Calculations on the N_C-N_C complex in cubic diamond (C) with hybrid DFT (HSE06) yield a transition level above valence band (+1/0) of 1.23 eV and a transition level below conduction band (+1/0) of 4.07 eV.
With r2SCAN+D3(BJ), we obtain for ScIn2S4 (C2/m) a volume of 24.0 Å³ per atom.
With self-consistent phonons (a learned potential corrected by r2SCAN, on DFT's structure as the potential relaxed it when warm), we obtain for Pd6BH2 (C2/m) (temperature: 300) a lowest static frequency in the superlattice at 300 K by SCPH in a potential corrected to r2SCAN of 39 cm⁻¹, a static frequency of the softest mode that doubles the cell at 300 K by SCPH in a potential corrected to r2SCAN of 43 cm⁻¹, a static frequency of the lowest optical mode at Γ at 300 K by SCPH in a potential corrected to r2SCAN of 86 cm⁻¹, an anharmonicity σ, with zero-point motion, at 300 K by SCPH in a potential corrected to r2SCAN of 0.62, a volume at 300 K by SCPH in a potential corrected to r2SCAN of 11.62 Å³ per atom and a vibrational free energy at 300 K by SCPH in a potential corrected to r2SCAN of -0.6 meV per atom.
With PET-MAD-S 1.6 (machine-learned potential), we obtain for In4NSb3 (P3m1) a lowest optical phonon at the zone centre (negative if imaginary) of 26.74 cm⁻¹.
Calculations on Ga3Al4 (R-3m) with DFT (r2SCAN) yield an energy of formation of 0.05 eV per atom.
With DFT (r2SCAN), we obtain for Fe5Sb4 (Imm2) a net moment of 1.32 μB per atom.
With r2SCAN+rVV10, we obtain for Na3La2PaSe6 (C2/m) a mean Bader charge (Na) of 0.86 e, a mean Bader charge (La) of 1.77 e, a mean Bader charge (Pa) of 2.00 e and a mean Bader charge (Se) of -1.35 e.
Calculations on Ge3Si7 (R3m) with GFN1-xTB (tight binding) yield a lowest optical phonon at the zone centre (negative if imaginary) of 51.82 cm⁻¹.
Calculations on Li2SrPbSb2 (P-3m1) with r2SCAN+rVV10 shifted to the HSE06 gap yield a calculated onset above band gap of 0.29 eV, an onset of direct absorption at 10 per μm of 1.35 eV, a direct absorption at 589 nm of 75 per μm and an efficiency of an ideal solar cell 0.5 μm thick by direct absorption of 22.8 %.
Calculations on Ca3Ag2Zn (Cmmm) with DFT (r2SCAN) yield a states at the Fermi level of 0.75 per eV per atom.
Calculations on Hf2InS (R3m) with DFT (r2SCAN) yield a calculated band gap of 0.00 eV.
Calculations on InGa2P2Sb (Imm2) (uniaxially strained by -2.25% along [010]) with MS2 yield a calculated band gap of 0.48 eV.